DFT results

At the PBEsol level, a neutral vacancy on the lanthanum sublattice (V(La)) (14-fold site) in La3GeN (space group No. 12) (supercell size: 30 atoms, reference: pure elements) shows a defect formation energy of 1.35 eV. At the BEEF-vdW level, a neutral vacancy on the zinc sublattice (V(Zn)) (site 4 of 8) in Zn2SeTe (space group No. 156) (supercell size: 48 atoms, reference: pure elements) (remark: doubtful: it includes the strain energy of another functional's geometry) shows a defect formation energy of 2.91 eV. According to r²SCAN, a neutral vacancy on the yttrium sublattice (V(Y)) in CuCo2Y2 (space group No. 71) (μ_Y at the Y-rich limit) has a defect formation energy of 1.50 eV. At the r²SCAN level, a neutral P vacancy (site 2 of 3) in La6P5S (space group C2/m) (36-atom cell, from the pure elements) shows a defect formation energy of 3.99 eV. According to AM05, a neutral S vacancy (site 2 of 2) in Y8C3NS4 (space group R-3m) (32-atom cell, from the pure elements) (remark: doubtful: it includes the strain energy of another functional's geometry) has a defect formation energy of 4.68 eV. According to HSE06, a neutral arsenic antisite on the sulfur site (As(S)) (site 1 of 2) in La4GeAsS2 (space group No. 10) (supercell size: 32 atoms, reference: pure elements) (remark: doubtful: it includes the strain energy of another functional's geometry) has a defect formation energy of 1.26 eV. According to r2SCAN+rVV10, a neutral Cd vacancy in LiCd2GaTe4 (space group I-4) (Cd-rich) has a defect formation energy of 2.69 eV. At the r²SCAN level, a neutral vacancy on the tin sublattice (V(Sn)) (site 1 of 2) in Bi2Sn2KRb (space group No. 156) (supercell size: 24 atoms, reference: pure elements) (remark: doubtful) shows a defect formation energy of 1.38 eV. According to r²SCAN, a neutral Cu vacancy in Pd3Au4Cu (space group C2/m) (32-atom cell, from the pure elements) has a defect formation energy of 0.98 eV. According to vdW-DF2, a neutral vacancy on the platinum sublattice (V(Pt)) in Zn4PtRhLa2 (space group No. 38) (supercell size: 32 atoms, reference: pure elements) (remark: doubtful: it includes the strain energy of another functional's geometry) has a defect formation energy of 1.36 eV. According to r²SCAN, a neutral vacancy on the germanium sublattice (V(Ge)) in Cr6YGe6 (space group No. 38) (in the germanium-rich limit, 4e position at fractional coordinates 0.5, 0.16, 0.51) has a defect formation energy of 1.91 eV. At the r²SCAN level, a neutral vacancy on the boron sublattice (V(B)) in Ir12Ba7B12 (space group No. 166) (Wyckoff site 18f, x = 0.44, y = 0, z = 0, B-rich chemical potential) shows a defect formation energy of 2.00 eV. At the MACE-MPA-0 (machine-learned potential) level, a neutral vacancy on the platinum sublattice (V(Pt)) (site 3 of 4) in Pt4S4Se3Te (space group No. 6) (supercell size: 24 atoms, reference: pure elements) (remark: doubtful: it includes the strain energy of another functional's geometry) shows a defect formation energy of 2.40 eV. According to SevenNet-0 (machine-learned potential), a neutral vacancy on the cobalt sublattice (V(Co)) in Co3Fe4Mn (space group No. 166) (supercell size: 32 atoms, reference: pure elements) has a defect formation energy of 0.92 eV. According to PBEsol, a neutral Zn vacancy (4-fold site) in BaZn3Ga (space group I4mm) (25-atom cell, from the pure elements) has a defect formation energy of 0.60 eV. At the LDA level, a neutral Sr vacancy in SrCa2Au (space group P4/mmm) (32-atom cell, from the pure elements) (remark: doubtful: it includes the strain energy of another functional's geometry) shows a defect formation energy of 0.67 eV. According to r²SCAN, a neutral germanium antisite on the niobium site (Ge(Nb)) (6-fold site) in Nb3Ge2 (space group No. 127) (Ge-rich case, periodic cell with 30 atoms) has a defect formation energy of 2.01 eV. According to r2SCAN+SOC, a neutral vacancy on the scandium sublattice (V(Sc)) (next to 7 Ir, 1 Pt and 6 Sc) in PtIr5Sc6 (space group No. 65) (supercell size: 36 atoms, reference: pure elements) (remark: doubtful: it includes the strain energy of another functional's geometry) has a defect formation energy of 3.92 eV. According to r2SCAN+D3(BJ)+SOC, a neutral vacancy on the selenium sublattice (V(Se)) (site 1 of 2) in Ga2Ag2Se3Po (space group No. 5) (supercell size: 32 atoms, reference: pure elements) (remark: doubtful: it includes the strain energy of another functional's geometry) has a defect formation energy of 1.92 eV. At the PET-MAD-S 1.6 (machine-learned potential) level, a neutral aluminum antisite on the gallium site (Al(Ga)) in Al3GaPd4 (space group No. 146) (supercell size: 32 atoms, reference: pure elements) shows a defect formation energy of -0.51 eV. At the SevenNet-0 (machine-learned potential) level, a neutral vacancy on the magnesium sublattice (V(Mg)) (site 3 of 3) in ZnMg6CaO8 (space group No. 123) (supercell size: 32 atoms, reference: pure elements) shows a defect formation energy of 7.05 eV.